r2SCAN predicts that RbNa₃Pt₂C₄ [P2₁/m, #11] has a total spin moment per formula unit of 0.00 μB.
PBEsol+SOC predicts that U₂Mn₃Si [P6₃/mmc, #194] (remark: doubtful) has a total spin moment per formula unit of 2.25 μB.